Computed values

Crystal  Symmetry  Case  Theory  Remark  Result
VPbCsBr6  C2, monoclinic  -  r2SCAN+U+rVV10 shifted to the HSE06 gap  -  refractive index at 589 nm (along c) 1.88; refractive index at 589 nm (along a) 2.10; refractive index at 589 nm (along b) 2.15
C26H10F2N4S2  P-1, triclinic  -  r2SCAN+rVV10  -  shear modulus 8.1 GPa; Young's modulus 20.5 GPa; Poisson ratio 0.26; density 1.67 g/cm³; hydrostatic bulk modulus 13.7 GPa; universal anisotropy index 1.6
AlVB2O6  R-3, rhombohedral  u: 8.2, double counting: following, bands: r2scan, kelvin: 600  r2SCAN+DMFT at 600 K with U = 8.2 eV  -  magnetic ions' share of the states at the poorer edge of the gap by DMFT, taken as 0 if there is no gap or a wide band sets it 89 %
AuGa  Pnma  -  rMS-RPBEl  doubtful  density of states within about 0.2 eV of the Fermi level 0.219 states/eV per atom
CdMgO2  R3m, rhombohedral  -  DFT-r2SCAN  -  largest Pockels coefficient 6.31 pm/V; largest n3r 50.3 pm/V; largest n3r over the permittivity along the field 6.42 pm/V
InSb(110) [F-43m]/NdSF(001) [P4/nmm] heterostructure  -  -  r2SCAN+rVV10 with HSE06 band edges  4f levels left out  valence offset (film less substrate) 1.87 eV; conduction offset (film less substrate) -0.09 eV
kyanite-type Al2GeO5  -  O interstitial, defect formation energy minimized over growth conditions  r2SCAN with HSE06 band edges  -  formation energy with Fermi level in mid gap 4.00 eV
Ba2Ni4Ga3Sn  P-4m2  -  DFT-r2SCAN  -  plasma frequency 3.70 eV; rms Fermi velocity 4.07 ×10⁵ m/s; resistivity times mean free path 15.6 ×10⁻¹⁶ Ω m²; lowest plasma frequency 2.13 eV; highest plasma frequency 4.27 eV; resistivity times mean free path along best axis 11.7 ×10⁻¹⁶ Ω m²